First-principles data

| Crystal | Symmetry | Functional | Unit cell volume [Å³] | Number of atoms in the cell | Volume per atom [Å³] |
|---|---|---|---|---|---|
| NiSi2S5 | Pmma | r²SCAN+rVV10 | 327.8 | 16 | 20.49 |